{"formula": "MnMoO3(SeO3)·H2O", "sg": "P-1, triclinic", "xc": "r2SCAN+U", "avg. Bader charge (Mn) [e]": 1.64, "avg. Bader charge (Mo) [e]": 2.83, "avg. Bader charge (H) [e]": 0.65, "avg. Bader charge (Se) [e]": 2.09, "avg. Bader charge (O) [e]": -1.12}